Calculated properties

Mo2N (R-3m) by r²SCAN -> volume of the conventional unit cell (hexagonal axes, 9 atoms) 107.6 Å³
Ta4Co8Al3Ag (I4/mmm) by PBE -> unit-cell volume 426.9 Å³, number of atoms in the cell 32
Cd2SnZn2Te5 (Cc) by r²SCAN -> cell volume (40 atoms) 1341 Å³
Sc3Pb2N2 (R-3m) by r²SCAN+rVV10 -> cell volume V (hexagonal axes) 382.8 Å³, number of formula units Z 3, volume per atom 18.23 Å³
Ga3AlN4 (Amm2) by PET-OMat-S (machine-learned potential) -> cell volume V 183.5 Å³, number of formula units Z 2
CuAgZnBr4 (P222) by HSE06 -> volume of the unit cell (7 atoms) 204.6 Å³
PdPtS2 (I4122) by PBEsol -> conventional cell volume 293.4 Å³, number of atoms in the cell 16
Ba2PdTe2 (Ibam) by PBE -> volume of the unit cell 719.0 Å³, number of formula units Z 4, volume per atom 35.95 Å³